mBEEF predicts that CsKPdO2 (C2/m) has a volume of the conventional unit cell (Z = 4) of 399.1 Å³.
r2SCAN gives monoclinic zinc oxide (Zn$_5$O$_4$) (Pc) a volume of the conventional unit cell (72 atoms) of 878.4 Å³ and a volume per atom of 12.20 Å³.
PET-OMat-S (machine-learned potential) gives hexagonal CuCo$_5$ intermetallic (P$\bar{6}$2m) a volume of the conventional unit cell (6 atoms) of 65.75 Å³ and a volume per atom of 10.96 Å³.
SevenNet-l3i5 (machine-learned potential) predicts that monoclinic Pt$_4$NiCu$_5$ intermetallic (C2/m) has a volume of the conventional unit cell of 265.8 Å³ and a number of atoms in the cell of 20.
r2SCAN predicts that orthorhombic hafnium germanide (HfGe$_3$) (Imma) has a volume of the conventional unit cell (96 atoms) of 1824 Å³ and a volume per atom of 19.00 Å³.
BEEF-vdW predicts that trigonal potassium tungsten nitride (KW$_7$N$_{12}$) (P$\bar{3}$1m) has a volume of the conventional unit cell of 267.4 Å³ and a number of atoms in the cell of 20.
r2SCAN predicts that tetragonal OsRh$_2$Pt intermetallic (I4/mmm) has a volume of the conventional unit cell (8 atoms) of 112.9 Å³ and a volume per atom of 14.11 Å³.
LDA predicts that orthorhombic aluminum sulfide (Al$_2$S$_3$) (Imm2) has a volume of the conventional unit cell (10 atoms) of 205.1 Å³ and a volume per atom of 20.51 Å³.
r2SCAN predicts that NiAs-type BaO has a volume of the conventional unit cell of 82.08 Å³ and a number of atoms in the cell of 4.
r2SCAN gives Cu₄PSe₄I (I4̄, no. 82) a volume of the conventional unit cell (20 atoms) of 431.8 Å³.
r2SCAN predicts that trigonal scandium thorium nitride (Sc$_8$ThN$_9$) (P$\bar{3}$1m) has a volume of the conventional unit cell of 218.5 Å³ and a number of atoms in the cell of 18.
revPBE+D3 predicts that monoclinic Li$_2$MoO$_6$Te (P2$_1$/c) has a volume of the conventional unit cell (Z = 4) of 481.2 Å³.
r2SCAN gives orthorhombic IKO$_3$ (Pnma) a volume of the conventional unit cell (Z = 4) of 376.0 Å³.
EAM (force field) gives NiPtAl12 (P-1) a volume of the conventional unit cell (14 atoms) of 220.8 Å³.
r2SCAN predicts that Ce2NiS4 (P21/m) has a volume of the conventional unit cell (Z = 2) of 289.9 Å³ and a volume per atom of 20.71 Å³.
MACE-MPA-0 (machine-learned potential) predicts that orthorhombic manganese aluminum telluride (MnAl$_2$Te$_4$) (Fmm2) has a volume of the conventional unit cell (28 atoms) of 905.5 Å³.
optPBE-vdW gives orthorhombic Co$_4$Ni$_3$PtTi$_4$W$_4$ (Immm) a volume of the conventional unit cell (Z = 2) of 433.0 Å³.
r²SCAN+U predicts that rhombohedral magnesium nickel technetium oxide (MgNiTc$_2$O$_6$) (R32) has a volume of the conventional unit cell (hexagonal axes, Z = 6) of 631.8 Å³.
r²SCAN+rVV10 gives monoclinic Ir$_2$SiTe$_3$ (P2$_1$) a volume of the conventional unit cell of 247.9 Å³ and a number of formula units Z of 2.
PBEsol predicts that ZrNiSi2 (Pmn21) has a volume of the conventional unit cell of 112.2 Å³ and a number of atoms in the cell of 8.
PET-MAD-S 1.6 (machine-learned potential) gives orthorhombic In$_3$P$_2$Sb (C222$_1$) a volume of the conventional unit cell of 683.3 Å³ and a number of formula units Z of 4.
PET-OMat-S (machine-learned potential) predicts that La2TiScO6 (P4/mmm) has a volume of the conventional unit cell (Z = 1) of 129.7 Å³.
SevenNet-0 (machine-learned potential) predicts that HfNbMo2 (Fm-3m) has a volume of the conventional unit cell of 284.0 Å³, a number of formula units Z of 4 and a volume per atom of 17.75 Å³.
LDA gives orthorhombic magnesium cadmium zinc oxide (MgCdZn$_3$O$_5$) (Imm2) a volume of the conventional unit cell of 241.7 Å³ and a number of formula units Z of 2.
PW91 gives CaAl2ZrO6 (P4/mmm) a volume of the conventional unit cell (Z = 1) of 100.2 Å³.
MACE-MPA-0 (machine-learned potential) predicts that trigonal NiIn$_2$ intermetallic (P$\bar{3}$m1) has a volume of the conventional unit cell of 60.98 Å³ and a number of formula units Z of 1.
r2SCAN gives tetragonal thorium osmium silicide (ThOs$_2$Si$_2$) (I4/mmm) a volume of the conventional unit cell of 174.2 Å³ and a number of formula units Z of 2.
PET-OMat-S (machine-learned potential) gives rhombohedral Ge$_3$Pd$_4$Si (R3) a volume of the conventional unit cell (hexagonal axes) of 378.9 Å³, a number of formula units Z of 3 and a volume per atom of 15.79 Å³.
PET-OMat-S (machine-learned potential) predicts that monoclinic As$_2$Bi$_3$P$_2$SbSc$_8$ (C2/m) has a volume of the conventional unit cell of 741.9 Å³, a number of formula units Z of 2 and a volume per atom of 23.19 Å³.
vdW-DF-cx predicts that matlockite-type FIPb has a volume of the conventional unit cell (6 atoms) of 155.7 Å³.
PBEsol predicts that NaCuRe2O8 (I-4) has a volume of the conventional unit cell of 350.6 Å³, a number of atoms in the cell of 24 and a volume per atom of 14.61 Å³.
EAM (force field) predicts that orthorhombic Fe$_3$Co intermetallic (Immm) has a volume of the conventional unit cell of 92.28 Å³ and a number of atoms in the cell of 8.